{"formula": "CoCu", "sg": "R-3m, No. 166", "xc": "MEAM (force field)", "cell volume V (hexagonal axes, Z = 3) [Å³]": 69.65, "volume per atom [Å³]": 11.61}
{"formula": "chalcopyrite CuBSe2", "xc": "r²SCAN", "cell volume V (Z = 4) [Å³]": 270.2}